DFT results

According to PBEsol, the MgCd₂Te₃ (110) surface in Cmc2₁ (9.0 Å slab) has a calculated energy band gap of 1.96 eV.

At the r2SCAN+rVV10 level, MgAlB₄ in P6/mmm (superlattice with a 1 + 1 repeat) shows a calculated energy band gap of 0.00 eV. Experiment gives MgAlB4 (phase not stated) a band gap of 0 eV (a metal, no gap).

At the LAK level, W₂Nb₂S₄TeSe₃ in Pm shows a calculated energy band gap of 0.00 eV.

According to HSE06, CsHgVCl₆ in C2 has a calculated energy band gap of 2.97 eV.